compound & symmetry & method & remark & result \\
\hline
In5Ga3Sb8 & R3m & PET-OMAD-S (machine-learned potential) & metallic, and in good metals electrons carry most of the heat; the lattice part leaves out scattering by electrons, so may be too high & lowest zone-centre optic mode frequency (negative when imaginary) 19.41 cm⁻¹; directionally averaged lattice thermal conductivity κL at 300 K 7.130 W/m-K; phonon thermal conductivity perpendicular to the c-axis at 300 K 7.795 W/m-K; c-axis lattice thermal conductivity at 300 K 5.799 W/m-K; Tr(κL)/3 at 300 K with zero isotopic mass variance 7.173 W/m-K \\
orthorhombic SrRh5As2 & Immm, no. 71 & r²SCAN & - & 450 nm reflectance 54 %; 550 nm reflectance 57 %; 633 nm reflectance 58 %; 650 nm reflectance 59 % \\